{"compound": "KRh2As2", "space_group": "I4/mmm", "method": "r²SCAN", "highest phonon frequency [cm-1]": 278, "mean phonon frequency [cm-1]": 164, "Debye temperature of the mean phonon frequency [K]": 315, "widest phonon gap [cm-1]": 35, "zero point energy [meV/atom]": 30.5, "isochoric specific heat at 298 K [J/(g K)]": 0.297}
{"compound": "La2MgTiO6", "space_group": "P21/c", "method": "r²SCAN", "highest phonon frequency [cm-1]": 712, "mean phonon frequency [cm-1]": 330, "Debye temperature of the mean phonon frequency [K]": 633, "widest phonon gap [cm-1]": 30, "zero point energy [meV/atom]": 61.4, "isochoric specific heat at 298 K [J/(g K)]": 0.443}